First-principles data

BaSrInGa [Amm2] by r²SCAN (remark: metallic, and in good metals electrons carry most of the heat) → Pugh's ductility index (B/G) 1.79, longitudinal sound velocity 3.07 km/s, S-wave velocity V_S 1.73 km/s, average sound velocity 1.93 km/s, Debye temperature 174 K, minimum lattice thermal conductivity κ_min 0.33 W/m-K
Sn3SbI5Cl4(0 0 1) surface [P-1] by HSE06, with the vacuum from r2SCAN+rVV10 → depth of the HSE06 conduction band edge below the vacuum level at the most stable surface 3.48 eV
InAl3PSb3 [R3m] by GGA-PBEsol → V/N 28.2 A^3/atom
Na3Ga3Se4Te2, sheet by GGA-PBEsol → density of states within about 0.2 eV of the Fermi energy 0.286 states/eV per atom
Mn3Fe4V6O24(0 0 1) surface [P-1], top layer a half-occupied layer of O, then Fe by r2SCAN+U → outward relaxation of surface O atoms relative to the slab center -0.03 Å
NaInZrBr6 [P-31c] by HSE → computed E_g^dir 2.38 eV, computed electronic band gap E_g with SOC included 2.15 eV
Sr2Al2O5 [Ima2], electrons by HSE06+SOC → 600 K Seebeck coefficient when doped to 1e+18 carriers per cubic centimeter -488 μV/K, 600 K Seebeck coefficient when doped to 1e+19 carriers per cubic centimeter -293 μV/K, 600 K Seebeck coefficient when doped to 1e+20 carriers per cubic centimeter -121 μV/K
NbPtGa [P-62m] by r²SCAN → density of states within about 0.2 eV of the Fermi energy 0.631 states/eV per atom